A (100) slab of tetragonal V₅Si₃ (vanadium silicide) in I4/mcm, #140 (outermost layer V, subsurface Si) was studied in r2SCAN meta-GGA, where its work function φ equals 3.56 eV. Within DD-RSH-CAM, La_Ba in orthorhombic Cu₆BaGe₂S₈ in Pbcm, #57 is found to have a transition level (−/+) above Ev of 2.24 eV and a transition level (−/+) below Ec of 0.34 eV.